Simulation summary

DFT-r2SCAN gives W3Si4 (I4/mmm) a unit cell volume of 192.4 Å³, a number of atoms in the cell of 14 and a volume per atom of 13.74 Å³.

PET-OMat-S (machine-learned potential) gives AuCd2Ni (R3m) a volume of the conventional unit cell (hexagonal axes, 12 atoms) of 214.7 Å³.

r²SCAN+rVV10 gives lithium perchlorate (Cmcm) a cell volume V of 263.0 Å³ and a number of formula units Z of 4.

DFT (LDA) predicts that HfS6TiZr (R3) has a volume of the unit cell (hexagonal axes, 27 atoms) of 531.0 Å³.

PET-OMAD-S (machine-learned potential) gives AgAu5Sn4Sb4 (P-1) a cell volume V (Z = 1) of 333.2 Å³ and a volume per atom of 23.80 Å³.

r²SCAN+rVV10 gives BaCs2HgSb2 (Pmc21) a unit cell volume of 486.2 Å³, a number of formula units Z of 2 and a volume per atom of 40.52 Å³.

DFT-PBEsol gives GeHfPt (Pnma) a unit cell volume of 197.7 Å³ and a number of atoms in the cell of 12.

GAM gives PSiTa (P4/nmm) a volume of the unit cell (Z = 2) of 83.18 Å³ and a volume per atom of 13.86 Å³.

vdW-DF3-opt2 gives AuMgRuTa (F-43m) a unit cell volume (Z = 4) of 260.9 Å³.

DFT-PBEsol predicts that Cd3SeSnTe3 (R3m) has a cell volume V (hexagonal axes) of 831.1 Å³ and a number of formula units Z of 3.

PET-OMAD-S (machine-learned potential) gives metallic silver a unit cell volume of 66.40 Å³ and a number of atoms in the cell of 4.

PET-OMAD-S (machine-learned potential) predicts that Ge2Si3 (Imma) has a cell volume (20 atoms) of 419.3 Å³.

DFT-PBEsol predicts that RhPt6Ag3 (P3m1) has a conventional cell volume (10 atoms) of 152.9 Å³.

DFT-r2SCAN predicts that HfN4Ti2Zr (Pmm2) has a volume of the conventional unit cell of 85.52 Å³ and a number of atoms in the cell of 8.

DFT-r2SCAN gives HfO48Sc7W12 (P1) a volume of the unit cell of 1259 Å³ and a number of atoms in the cell of 68.

DFT-PBEsol predicts that TiNbMoP3 (R3) has a conventional cell volume (hexagonal axes, 18 atoms) of 266.6 Å³ and a volume per atom of 14.81 Å³.

DFT-HSE06 predicts that F4La3LuSe4 (Imm2) has a conventional cell volume (24 atoms) of 608.3 Å³ and a volume per atom of 25.35 Å³.

r²SCAN-L predicts that nickel monoaluminide (P6/mmm) has a volume of the unit cell of 83.03 Å³ and a number of formula units Z of 3.

vdW-DF-cx predicts that BN2Sc (P-6m2) has a unit-cell volume of 53.35 Å³ and a number of formula units Z of 1.

DFT-r2SCAN gives BaTa3Zn5 (P-6m2) a unit-cell volume of 1457 Å³ and a number of formula units Z of 8.

DFT-r2SCAN predicts that O64PSi31 (C2) has a unit cell volume of 2765 Å³ and a number of atoms in the cell of 192.

DFT-PBEsol predicts that Co4Hf8SbSn3 (Cm) has a unit-cell volume of 605.8 Å³, a number of formula units Z of 2 and a volume per atom of 18.93 Å³.

DFT-r2SCAN gives Mg2PN3 (Cmce) a unit-cell volume of 483.3 Å³, a number of formula units Z of 8 and a volume per atom of 10.07 Å³.

r²SCAN+rVV10 gives AlMgNi2 (P4/mmm) a unit cell volume of 50.52 Å³, a number of formula units Z of 1 and a volume per atom of 12.63 Å³.